## cherepanovite (rhodium monoarsenide)
r²SCAN+rVV10 results
net moment: 0.00 μB per formula unit

## Ba3Ta2O8 (I41/a)
r2SCAN meta-GGA results
magnetic moment: 0.00 μB per formula unit

## MgLu2CoO6 (R-3)
PBEsol+U results
remark: doubtful: the run may have ended in a false, metastable or unconverged electronic or spin state; another spin order may be lower
magnetic moment: 3.00 μB per formula unit

## monoclinic Ag1 P2 Rh1 Se6 (#15)
r²SCAN+rVV10 results
total spin moment per formula unit: 0.00 μB

## Y2Ti3O9 (Cc)
r2SCAN meta-GGA results
net moment per formula unit: 0.00 μB

## LaYFe2O6 (P4/mmm)
HSE06 hybrid DFT results
remark: another spin order may be lower
magnetic moment per formula unit: 10.00 μB

## KBeP (P63/mmc)
r2SCAN meta-GGA results
magnetic moment per formula unit: 0.00 μB

## cubic cesium strontium chloride (#204)
r2SCAN meta-GGA results
net magnetic moment: 0.00 μB per formula unit

## monoclinic CrFe3As3 (chromium iron arsenide) (#12)
r²SCAN+rVV10 results
remark: the magnetic order is undecided
magnetic moment per formula unit: 8.50 μB

## monoclinic Be1 C1 N2 (#9)
rev-vdW-DF2 results
total spin moment: 0.00 μB per formula unit

## monoclinic Pb7Ti12SnO32 (lead titanium tin oxide) (#8)
HSE06+D3 results
net magnetic moment per formula unit: 0.00 μB

## cubic Fr3FeH6 (francium iron hydride) (#225)
r2SCAN meta-GGA results
total spin moment: 1.0 μB/formula unit